- LaAgO2 [P63/mmc, No. 194], mobile holes (h⁺): r²SCAN + spin-orbit coupling Seebeck coefficient at 600 K and a carrier concentration of 1e+18 cm⁻³ 842 μV K⁻¹, Seebeck coefficient at 600 K and a carrier concentration of 1e+19 cm⁻³ 644 μV K⁻¹, Seebeck coefficient at 600 K and a carrier concentration of 1e+20 cm⁻³ 446 μV K⁻¹, Seebeck coefficient at 600 K and a carrier concentration of 1e+21 cm⁻³ 251 μV K⁻¹
- NaBa3BiO6 [R-3c], electrons: r²SCAN + spin-orbit coupling Seebeck coefficient at 600 K and a carrier concentration of 1e+18 cm⁻³ -518 μV K⁻¹, Seebeck coefficient at 600 K and a carrier concentration of 1e+19 cm⁻³ -322 μV K⁻¹, Seebeck coefficient at 600 K and a carrier concentration of 1e+20 cm⁻³ -145 μV K⁻¹, Seebeck coefficient at 600 K and a carrier concentration of 1e+21 cm⁻³ -36 μV K⁻¹
- LuWO4Cl [P-1, No. 2], mobile holes (h⁺): HSE06 + spin-orbit coupling Seebeck coefficient at 600 K and a carrier concentration of 1e+18 cm⁻³ 748 μV K⁻¹, Seebeck coefficient at 600 K and a carrier concentration of 1e+19 cm⁻³ 549 μV K⁻¹, Seebeck coefficient at 600 K and a carrier concentration of 1e+20 cm⁻³ 350 μV K⁻¹, Seebeck coefficient at 600 K and a carrier concentration of 1e+21 cm⁻³ 144 μV K⁻¹
- cubic perovskite RbHgF3, mobile holes (h⁺): r²SCAN + spin-orbit coupling (remark: The undoped crystal's own electrons and holes change the coefficient by 10 μV/K or more up to 10¹⁸ per cm³ at 900 K, and the second set's often at heavier doping and lower temperature too. Those values hang on the gap, and on giving electrons and holes the same relaxation time. r2SCAN usually makes a gap too narrow. HSE06 gives these bands a gap of 2.21 eV) Seebeck coefficient at 600 K and a carrier concentration of 1e+18 cm⁻³ 738 μV K⁻¹, Seebeck coefficient at 600 K and a carrier concentration of 1e+19 cm⁻³ 539 μV K⁻¹, Seebeck coefficient at 600 K and a carrier concentration of 1e+20 cm⁻³ 341 μV K⁻¹, Seebeck coefficient at 600 K and a carrier concentration of 1e+21 cm⁻³ 144 μV K⁻¹
- LiOH·H2O [C2/m, No. 12], mobile holes (h⁺): r²SCAN + spin-orbit coupling Seebeck coefficient at 600 K and a carrier concentration of 1e+18 cm⁻³ 848 μV K⁻¹, Seebeck coefficient at 600 K and a carrier concentration of 1e+19 cm⁻³ 650 μV K⁻¹, Seebeck coefficient at 600 K and a carrier concentration of 1e+20 cm⁻³ 452 μV K⁻¹, Seebeck coefficient at 600 K and a carrier concentration of 1e+21 cm⁻³ 256 μV K⁻¹
- ZnGa2Se4 [P-42m, No. 111], mobile holes (h⁺): HSE06 + spin-orbit coupling Seebeck coefficient at 600 K and a carrier concentration of 1e+18 cm⁻³ 657 μV K⁻¹, Seebeck coefficient at 600 K and a carrier concentration of 1e+19 cm⁻³ 460 μV K⁻¹, Seebeck coefficient at 600 K and a carrier concentration of 1e+20 cm⁻³ 271 μV K⁻¹, Seebeck coefficient at 600 K and a carrier concentration of 1e+21 cm⁻³ 121 μV K⁻¹
- Cs3Ta(O2)4 [I-42m, No. 121], mobile holes (h⁺): r²SCAN + spin-orbit coupling (remark: The holes are so heavy that they may hop rather than move in bands, which the calculation assumes) Seebeck coefficient at 600 K and a carrier concentration of 1e+18 cm⁻³ 824 μV K⁻¹, Seebeck coefficient at 600 K and a carrier concentration of 1e+19 cm⁻³ 626 μV K⁻¹, Seebeck coefficient at 600 K and a carrier concentration of 1e+20 cm⁻³ 427 μV K⁻¹, Seebeck coefficient at 600 K and a carrier concentration of 1e+21 cm⁻³ 229 μV K⁻¹
- Ag3VSe3S [R3m], holes: r²SCAN + spin-orbit coupling (remark: The undoped crystal's own electrons and holes change the coefficient by 10 μV/K or more up to 10¹⁸ per cm³ at 600 K and up to 10¹⁹ at 900 K, and the second set's often at heavier doping and lower temperature too. Those values hang on the gap, and on giving electrons and holes the same relaxation time. r2SCAN usually makes a gap too narrow. HSE06 gives these bands a gap of 1.53 eV) Seebeck coefficient at 600 K and a carrier concentration of 1e+18 cm⁻³ 626 μV K⁻¹, Seebeck coefficient at 600 K and a carrier concentration of 1e+19 cm⁻³ 460 μV K⁻¹, Seebeck coefficient at 600 K and a carrier concentration of 1e+20 cm⁻³ 274 μV K⁻¹, Seebeck coefficient at 600 K and a carrier concentration of 1e+21 cm⁻³ 113 μV K⁻¹
- AgInP2Se6 [P-31c, No. 163], mobile holes (h⁺): HSE06 + spin-orbit coupling Seebeck coefficient at 600 K and a carrier concentration of 1e+18 cm⁻³ 722 μV K⁻¹, Seebeck coefficient at 600 K and a carrier concentration of 1e+19 cm⁻³ 523 μV K⁻¹, Seebeck coefficient at 600 K and a carrier concentration of 1e+20 cm⁻³ 327 μV K⁻¹, Seebeck coefficient at 600 K and a carrier concentration of 1e+21 cm⁻³ 142 μV K⁻¹
- La2Cu2O2SeS [P4mm, No. 99], mobile holes (h⁺): r²SCAN + spin-orbit coupling Seebeck coefficient at 600 K and a carrier concentration of 1e+18 cm⁻³ 678 μV K⁻¹, Seebeck coefficient at 600 K and a carrier concentration of 1e+19 cm⁻³ 480 μV K⁻¹, Seebeck coefficient at 600 K and a carrier concentration of 1e+20 cm⁻³ 287 μV K⁻¹, Seebeck coefficient at 600 K and a carrier concentration of 1e+21 cm⁻³ 113 μV K⁻¹
- Bi3O3S [R-3, No. 148], electrons as charge carriers: r²SCAN + spin-orbit coupling (remark: The undoped crystal's own electrons and holes change the coefficient by 10 μV/K or more up to 10²¹ per cm³ at 300 K, up to 10²¹ at 600 K and up to 10²¹ at 900 K, and the second set's often at heavier doping and lower temperature too. Those values, of which some even have their sign reversed, hang on the overlap, and on giving electrons and holes the same relaxation time. r2SCAN can close a real gap. HSE06 gives these bands no gap) Seebeck coefficient at 600 K and a carrier concentration of 1e+18 cm⁻³ 4 μV K⁻¹, Seebeck coefficient at 600 K and a carrier concentration of 1e+19 cm⁻³ 4 μV K⁻¹, Seebeck coefficient at 600 K and a carrier concentration of 1e+20 cm⁻³ 3 μV K⁻¹, Seebeck coefficient at 600 K and a carrier concentration of 1e+21 cm⁻³ -7 μV K⁻¹
- BaLa2O4 [Fd-3m], electrons: r²SCAN + spin-orbit coupling Seebeck coefficient at 600 K and a carrier concentration of 1e+18 cm⁻³ -512 μV K⁻¹, Seebeck coefficient at 600 K and a carrier concentration of 1e+19 cm⁻³ -317 μV K⁻¹, Seebeck coefficient at 600 K and a carrier concentration of 1e+20 cm⁻³ -151 μV K⁻¹, Seebeck coefficient at 600 K and a carrier concentration of 1e+21 cm⁻³ -84 μV K⁻¹